Simulation summary

Q: What does r2SCAN+rVV10 give for orthorhombic O4SSi [Pnma]?
A: The cell volume is 324.2 Å³ and the number of atoms in the cell is 24.

Task: estimate the PBEsol result for tetragonal InMg4Pd3 [P4/mmm].
Answer: volume of the conventional unit cell 135.1 Å³ and number of formula units Z 1

Task: estimate the r2SCAN+rVV10 result for Ga2AlBN4 [P3m1].
Answer: volume of the conventional unit cell (8 atoms) 72.76 Å³

Task: estimate the r2SCAN+U result for NiPtF6 [R-3].
Answer: unit cell volume (hexagonal axes, Z = 3) 287.0 Å³

Q: What does r2SCAN give for cubic CuZr [Pm-3m]?
A: The unit-cell volume (Z = 1) is 34.47 Å³.

Q: What does r2SCAN give for VPd2Pt [I4/mmm]?
A: The unit cell volume (8 atoms) is 116.6 Å³ and the volume per atom is 14.57 Å³.

Task: estimate the r2SCAN result for tetragonal GaRhV2 [P4/mmm].
Answer: conventional cell volume 54.80 Å³ and number of formula units Z 1

Q: What does SevenNet-0 (machine-learned potential) give for orthorhombic GeNiPtSi [Pmc2_1]?
A: The unit cell volume (8 atoms) is 115.9 Å³.

Q: What does PET-OMat-S (machine-learned potential) give for orthorhombic H4MnNa [Cmmm]?
A: The unit cell volume is 128.8 Å³ and the number of formula units Z is 2.

Task: estimate the PBE+U result for FeMoO4 [I41md].
Answer: cell volume V 269.5 Å³, number of formula units Z 4 and volume per atom 11.23 Å³

Q: What does PBE give for ScMnP [I41md]?
A: The cell volume V (36 atoms) is 578.5 Å³.

Q: What does r2SCAN give for monoclinic AsOsP [P2_1/c]?
A: The cell volume V (12 atoms) is 190.7 Å³ and the volume per atom is 15.89 Å³.

Q: What does r2SCAN+rVV10 give for triclinic C6H4AgN5 [P-1]?
A: The unit cell volume (Z = 2) is 329.6 Å³.

Task: estimate the MS1 result for orthorhombic BeFH [I2_12_12_1].
Answer: cell volume V (12 atoms) 129.7 Å³

Task: estimate the MACE-MPA-0 (machine-learned potential) result for cubic F6ZnZr.
Answer: cell volume (32 atoms) 549.2 Å³

Q: What does r2SCAN+U+rVV10 give for VF4 [I41md]?
A: The cell volume (20 atoms) is 239.6 Å³ and the volume per atom is 11.98 Å³.